{"formula": "tetragonal Al3PAs2", "sg": "I-4m2", "xc": "GGA-PBEsol", "conventional cell volume [Å³]": 265.4, "number of formula units Z": 2, "volume per atom [Å³]": 22.12}
{"formula": "orthorhombic K2TeI2Br2", "sg": "Fmmm", "xc": "PBEsol+D3", "conventional cell volume (Z = 4) [Å³]": 1033}
{"formula": "SrCu3Al2", "sg": "P6/mmm", "xc": "r²SCAN", "unit-cell volume (Z = 1) [Å³]": 102.4}
{"formula": "triclinic lithium orthothiogermanate", "sg": "P-1", "xc": "r²SCAN", "unit cell volume (Z = 2) [Å³]": 344.2}